| compound | functional | remark | result |
|---|---|---|---|
| amorphous boron-carbon-nitrogen-hydrogen (46 at.% B, 15 at.% C, 10 at.% N and 29 at.% H, 1.851 g/cc) | r2SCAN+rVV10 | a learned potential made the glass | average BEC of B 0.84 e; average BEC of C -1.19 e; average BEC of H -0.05 e; average BEC of N -2.04 e |
| amorphous Se<sub>0.57</sub>Ge<sub>0.43</sub> | r2SCAN+rVV10 | a learned potential made the glass | average BEC of Ge 2.29 e; average BEC of Se -1.73 e |